{"compound": "CuPdF5", "space_group": "Immm", "method": "DFT-r2SCAN", "log moment slope with log volume": -0.70, "hydrostatic bulk modulus [GPa]": 97.2}
{"compound": "SrMn3(BO3)4", "space_group": "C2", "method": "r2SCAN+U", "magnetic moment [μB per atom]": 0.55}
{"compound": "MoTeO6", "space_group": "R-3", "method": "DFT-r2SCAN", "elastic constant (C11) [GPa]": 191, "elastic constant (C12) [GPa]": -55.7, "elastic constant (C13) [GPa]": 63.4, "elastic constant (C33) [GPa]": 275, "elastic constant (C44) [GPa]": 144, "elastic constant (C14) [GPa]": -64.2}
{"compound": "BaGe2P2", "space_group": "P42mc", "system": "negative charge carriers (e⁻)", "method": "HSE06 + SOC", "Seebeck coefficient at 300 K (doping 1e+18 per cm³) [μV/K]": -480, "Seebeck coefficient at 300 K (doping 1e+19 per cm³) [μV/K]": -287, "Seebeck coefficient at 300 K (doping 1e+20 per cm³) [μV/K]": -128, "Seebeck coefficient at 300 K (doping 1e+21 per cm³) [μV/K]": -25}